We ran r²SCAN on OsScYO₆ (P3̄1c) and found that its unit-cell volume is 228.2 Å³ and its number of formula units Z is 2.